MgMn₅S₈ (space group I-4m2)
functional: r²SCAN
calculated band-gap energy: 0.0 eV